Computed values

WMoSe2Te2 (P-6m2) was studied in MACE-MPA-0+D3(BJ) (machine-learned potential), where its VRH shear modulus G equals 33.05 GPa, its modulus of elasticity (Hill average) equals 83.93 GPa, its elastic stiffness constant C11 equals 140.8 GPa, its elastic stiffness constant C12 equals 32.72 GPa, its elastic stiffness constant C13 equals 30.68 GPa and its elastic stiffness constant C33 equals 89.59 GPa.
B1 sodium fluoride was studied in LDA, where its VRH shear modulus G equals 37.10 GPa, its modulus of elasticity (Hill average) equals 92.68 GPa, its elastic stiffness constant C11 equals 135.2 GPa, its elastic stiffness constant C12 equals 24.74 GPa, its elastic stiffness constant C44 equals 28.29 GPa and its highest Γ-point phonon frequency of the simulation cell equals 312.9 1/cm. In the lab, it shows a shear modulus of 30.7 GPa, a Young's modulus of 79.01 GPa (single crystal), a C11 of 97 GPa (295 K), a C12 of 24.3 GPa (295 K) and a C44 of 28.1 GPa (cubic, single crystal, 298 K).
tetragonal Al2GaInP4 (P-42m) was studied in PET-OMAD-S (machine-learned potential), where its VRH shear modulus G equals 37.99 GPa, its modulus of elasticity (Hill average) equals 97.91 GPa, its elastic stiffness constant C11 equals 111.4 GPa, its elastic stiffness constant C12 equals 60.71 GPa, its elastic stiffness constant C13 equals 60.22 GPa and its elastic stiffness constant C33 equals 109.1 GPa.
Within PBEsol, Li3Sb (Fm-3m) (at 4.5 GPa) is found to have a VRH shear modulus G of 37.00 GPa, a modulus of elasticity (Hill average) of 89.16 GPa, an elastic stiffness constant C11 of 71.37 GPa, an elastic stiffness constant C12 of 39.88 GPa and an elastic stiffness constant C44 of 64.75 GPa.
Ti2WAl5 (P4/mmm) was studied in PET-OMAD-S (machine-learned potential), where its VRH shear modulus G equals 68.03 GPa, its modulus of elasticity (Hill average) equals 172.5 GPa, its elastic stiffness constant C11 equals 180.7 GPa, its elastic stiffness constant C12 equals 120.5 GPa, its elastic stiffness constant C13 equals 84.75 GPa and its elastic stiffness constant C33 equals 177.4 GPa.
antiperovskite La3InN (Pm-3m) was studied in PET-OMAD-S (machine-learned potential), where its VRH shear modulus G equals 30.99 GPa, its modulus of elasticity (Hill average) equals 80.44 GPa, its elastic stiffness constant C11 equals 124.5 GPa, its elastic stiffness constant C12 equals 37.23 GPa, its elastic stiffness constant C44 equals 24.57 GPa and its Hill-averaged Poisson ratio equals 0.298.
Within PBEsol, cristobalite-type boron arsenate (+1% (001) biaxial strain) is found to have a VRH shear modulus G of 40.65 GPa, a modulus of elasticity (Hill average) of 96.12 GPa, an elastic stiffness constant C11 of 113.6 GPa, an elastic stiffness constant C12 of -13.67 GPa and an elastic stiffness constant C13 of 41.89 GPa.
hexagonal Ni2PrSi3 (P6/mmm) was studied in PET-OMat-S (machine-learned potential), where its VRH shear modulus G equals 59.80 GPa, its modulus of elasticity (Hill average) equals 154.6 GPa, its elastic stiffness constant C11 equals 196.2 GPa, its elastic stiffness constant C12 equals 104.3 GPa, its elastic stiffness constant C13 equals 62.35 GPa and its elastic stiffness constant C33 equals 269.9 GPa.